Simulation summary

Au6In2Ag in C2/m / HSE06 / unit cell volume (Z = 2): 334.1 Å³
monoclinic NaOH in P21/m / PBEsol / unit cell volume: 62.11 Å³ / number of formula units Z: 2 / volume per atom: 10.35 Å³
As3AlN4 in R3m / MACE-MPA-0 (machine-learned potential) / unit cell volume (hexagonal axes): 411.6 Å³ / number of formula units Z: 3
15R-SiC / SevenNet-0+D3(BJ) (machine-learned potential) / unit cell volume (hexagonal axes): 308.1 Å³ / number of formula units Z: 15
PtInGa in F-43m / r2SCAN / unit cell volume: 237.4 Å³ / number of atoms in the cell: 12
HoNiGe2 in Cmcm / PET-OMat-S (machine-learned potential) / unit cell volume (16 atoms): 283.3 Å³ / volume per atom: 17.70 Å³
LiRh2B2 in Fddd / r2SCAN / unit cell volume: 537.2 Å³ / number of atoms in the cell: 40
PbSnTe2 in R3m / r2SCAN / unit cell volume (hexagonal axes, Z = 3): 424.0 Å³
HgGa2O4 in Pnma / r2SCAN / unit cell volume: 331.2 Å³ / number of formula units Z: 4 / volume per atom: 11.83 Å³
C20H24N2O10 in P-1 / r2SCAN+rVV10 / unit cell volume (56 atoms): 462.6 Å³ / volume per atom: 8.260 Å³
Cr5Mn4FeH10 in P4/m / r2SCAN / unit cell volume: 140.8 Å³ / number of atoms in the cell: 20 / volume per atom: 7.040 Å³
SrCaSn2O6 in R-3 / r2SCAN / unit cell volume (hexagonal axes): 841.8 Å³ / number of formula units Z: 6